formula  space group  theory  result
B1 Co1 Mg1  #129  PET-OMat-S (machine-learned potential)  min. optical phonon freq. at Γ (imag. as negative) 192.7 1/cm
Br1 Co2 La2  #187  r2SCAN  resistivity × MFP, worst axis 102 ×10⁻¹⁶ Ω m²; current spin polarisation P -10 %